DFT results

When tetragonal Sn2CuZr (#129) is calculated with r2SCAN, the superconducting gap is 0.13 meV, the London penetration depth is 54 nm, the coherence length is 590 nm, the Sommerfeld coefficient with phonon enhancement is 6.8 mJ/(K² mol of formula units), the states of both spins at Fermi level is 0.48 per eV per atom and the plasma energy is 4.5 eV.

We ran r2SCAN+rVV10 on orthorhombic Bi3TiLa (#57) and found that its plasma frequency is 3.61 eV, its rms Fermi velocity is 5.77 ×10⁵ m/s, its resistivity times mean free path is 25.4 ×10⁻¹⁶ Ω m², its lowest plasma frequency is 1.04 eV, its highest plasma frequency is 4.67 eV and its resistivity times mean free path along best axis is 16.7 ×10⁻¹⁶ Ω m².

When orthorhombic Pd3PtNb2 (#25) is calculated with PBEsol, the lowest optical phonon at the zone centre (negative if imaginary) is 77.58 cm⁻¹, the electron-phonon coupling constant λ is 0.368 and the electrons' mean free path at 300 K is 7.991 nm.

When tetragonal PdEu2BaO5 (#127) is calculated with r2SCAN, the electrons per atom (filled shells, Ba 5p) is 5.9, the band centre from the valence band top (filled shells, Ba 5p) is -11.62 eV, the electrons per atom (filled shells, Eu 5d) is 1.2, the band centre from the valence band top (filled shells, Eu 5d) is -3.05 eV, the electrons per atom (filled shells, Eu 4f) is 6.3 and the band centre from the valence band top (filled shells, Eu 4f) is -1.07 eV.

When tetragonal SnMgRb2Te4 (#121) is calculated with r2SCAN+rVV10, the distance to the next valence band is 0.00 eV.

When orthorhombic Sn3BaTe4 (#65) is calculated with r2SCAN + SOC (remark: The undoped crystal's own electrons and holes change the coefficient by 10 μV/K or more up to 10¹⁸ per cm³ at 600 K and up to 10¹⁹ at 900 K, and the second set's often at heavier doping and lower temperature too. Those values, of which some even have their sign reversed, hang on the gap, and on giving electrons and holes the same relaxation time. r2SCAN usually makes a gap too narrow. HSE06 gives these bands a gap of 0.41 eV), the undoped Seebeck coefficient (a, 300 K) is -113 μV/K, the undoped Seebeck coefficient (a, 600 K) is -27 μV/K, the undoped Seebeck coefficient (a, 900 K) is -71 μV/K, the undoped Seebeck coefficient (b, 300 K) is 31 μV/K, the undoped Seebeck coefficient (b, 600 K) is -39 μV/K and the undoped Seebeck coefficient (b, 900 K) is -123 μV/K.

When tetragonal AlNi4FeSc2B2 (#127) is calculated with r2SCAN, the largest atomic moment is 0.83 μB, the magnetisation is 0.00 T, the size of the spin polarisation at Fermi level is 0.00 % and the lead of parallel spins over the best other order is -4 meV per magnetic atom.

We ran r2SCAN shifted to the HSE06 gap on orthorhombic PdRa2H6 (#64) and found that its refractive index at long wavelengths is 2.21, its electronic permittivity is 4.88, its refractive index at 589 nm is 2.41, its birefringence at long wavelengths is 0.160, its birefringence at 589 nm is 0.314 and its Abbe number is 5.7.

We ran r2SCAN on scheelite-type Mo2YLiO8 (#82) and found that its electron mass (in the ab plane) is 2.1 m_e and its electron mass (along c) is 15 m_e.

When tetragonal ordered BeTe0.75Se0.25 (#115) (temperature: 300, carriers: electrons, doping: 19) is calculated with phonons at Γ and the response to a field (r2SCAN+rVV10), the static permittivity, as AMSET was given it is 8.1 and the polar phonon's effective energy is 61 meV.

When electrons in NiN2Se2 (C2/m) is calculated with HSE06 + SOC, the Seebeck coefficient at 900 K (doping 1e+18 per cm³) is -53 μV/K, the Seebeck coefficient at 900 K (doping 1e+19 per cm³) is -80 μV/K, the Seebeck coefficient at 900 K (doping 1e+20 per cm³) is -261 μV/K and the Seebeck coefficient at 900 K (doping 1e+21 per cm³) is -201 μV/K.

When monoclinic BiY4SeS2 (#10) is calculated with r2SCAN, the colour CIELAB (L*) is 63, the colour CIELAB (a*) is 7, the colour CIELAB (b*) is 3 and the colour CIELAB (C*) is 8.

When TiTaMoRh (F-43m) is calculated with r2SCAN, the colour CIELAB (L*) is 84, the colour CIELAB (a*) is -6, the colour CIELAB (b*) is -1 and the colour CIELAB (C*) is 6.

We ran r2SCAN+rVV10 on rhombohedral IrBiSe2 (#166) and found that its plasma frequency along a is 5.08 eV, its plasma frequency along b is 5.08 eV, its plasma frequency along c is 1.03 eV and its highest plasma frequency of any direction is 5.08 eV.

We ran r2SCAN on a (1 1 1)-oriented B2 RhFe surface (Fe termination above Rh and, on the other side, Rh termination above Fe) and found that its mean surface energy is 2.40 J/m² and its mean tensile surface stress averaged over directions is 1.8 N/m.

We ran r2SCAN+DMFT at 600 K with a fixed double counting on trigonal Sn3Rh3Fe2Ti3 (#156) (double counting: fixed, bands: r2scan, kelvin: 600) and found that its magnetic ions' share of the states at the poorer edge of the gap by DMFT, taken as 0 if there is no gap or a wide band sets it is 0.00 %.

We ran r2SCAN+U on Mn3Ga2O8 (C2/m) and found that its density is 5.08 g/cm³ and its energy above competing phases is 12 meV/atom.

We ran r2SCAN on tetragonal PtMg2H (#140) and found that its net magnetic moment is 0.00 μB/atom.

When cubic double perovskite TaAlSr2O6 (biaxial ε∥ = +0.5%, (110) plane) is calculated with PBEsol, the median energy of the optical transitions is 8.637 eV, the energy relative to the unstrained cell is 0.604 meV/atom and the mean in-plane stress, positive in tension is 1.864 GPa.

When holes in SrTa2N4 (Cmcm) is calculated with r2SCAN + SOC (remark: The undoped crystal's own electrons and holes change the coefficient by 10 μV/K or more up to 10¹⁸ per cm³ at 600 K and up to 10¹⁹ at 900 K, and the second set's often at heavier doping and lower temperature too. Those values, of which some even have their sign reversed, hang on the gap, and on giving electrons and holes the same relaxation time. r2SCAN usually makes a gap too narrow. HSE06 gives these bands a gap of 1.15 eV), the Seebeck coefficient at 900 K (doping 1e+18 per cm³) is -149 μV/K, the Seebeck coefficient at 900 K (doping 1e+19 per cm³) is 269 μV/K, the Seebeck coefficient at 900 K (doping 1e+20 per cm³) is 382 μV/K and the Seebeck coefficient at 900 K (doping 1e+21 per cm³) is 195 μV/K.

When monoclinic Cr2Tl3SbSe6 (#12) is calculated with r2SCAN+rVV10, the magnetisation is 0.24 T and the spin polarisation at Fermi level is 100 %.

We ran r2SCAN on rhombohedral InV8Hf3 (#160) and found that its mean Bader charge (Hf) is 1.04 e, its mean Bader charge (V) is -0.30 e and its mean Bader charge (In) is -0.75 e.

We ran r2SCAN+rVV10 on triclinic CuSb2F12 (#2) and found that its net magnetic moment is 0.00 μB/atom.

We ran revTPSS on trigonal PtSnZrS6 (#156) and found that its mean electron effective mass is 0.58 m_e.